Q: What does r²SCAN+U give for Cr2TiV2O10 (space group Pm)?
A: The total magnetic moment per atom is 0.00 Bohr magnetons per atom.

Task: estimate the DFT (r2SCAN) result for YFe4Si6 (space group I-42m).
Answer: total magnetic moment per atom 0.00 Bohr magnetons per atom